First-principles data

We ran HSE06 on Ga4Si2TeSe [I-4] (at 4 GPa) and found that its V/N is 23 A^3/atom.